DFT results

C$_8$H$_{13}$BaCoNO$_{10}$ (P-1, #2); r²SCAN+U+rVV10; closest O–H contact distance: 0.97 Å; closest C–H contact distance: 1.09 Å; closest C–O contact distance: 1.24 Å; closest C–N contact distance: 1.47 Å; closest Co–O contact distance: 2.02 Å; closest Ba–O contact distance: 2.72 Å
HgCu$_2$SiTeS$_3$ (Cm, #8), Mg$_{\mathrm{Cu}}$ center, at the defect's most favorable μ limit; r²SCAN with HSE06 band edges; energy of formation for net charge +1 with the electron chemical potential at the VBM: -0.03 eV; energy of formation for net charge 0 with the electron chemical potential at the VBM: 1.17 eV; energy of formation for net charge -1 with the electron chemical potential at the VBM: 2.53 eV
ScLaO$_3$ (R-3c, #167); r²SCAN with spin–orbit coupling; magnitude of the valence-band spin splitting: 0.00 meV; linear spin-splitting coefficient for holes: 0.00 eV Å; conduction-band spin splitting: 0.00 meV; CB spin-splitting coefficient α: 0.00 eV Å
orthorhombic PbCsBr$_3$, [100] axis strained uniaxially by +2.4%; HSE06; calculated direct gap E$_g$,dir: 3.873 eV